Task: estimate the r²SCAN result for CdGa4P4Se (R3m) (uniaxial strain ε = +0.5% along [0001]).
Answer: lowest optical phonon at the zone centre (negative if imaginary) 37.76 cm⁻¹, mean electronic relative permittivity 9.051 and long-wavelength refractive index (mean over directions) 3.009